{"compound": "NiAgCuAl intermetallic", "space_group": "#47", "method": "OFR2", "cell volume V (Z = 1) [Å³]": 51.82}
{"compound": "AlBiS", "space_group": "Cmc21", "method": "PET-OMat-S (machine-learned potential)", "unit cell volume (12 atoms) [Å³]": 336.9}
{"compound": "SrFe2O6 (strontium iron oxide)", "space_group": "#162", "method": "PBEsol", "remark": "not the ground state", "unit cell volume (Z = 1) [Å³]": 109.7}
{"compound": "TaAsP", "space_group": "#12", "method": "r2SCAN", "conventional cell volume (Z = 4) [Å³]": 203.0, "volume per atom [Å³]": 16.92}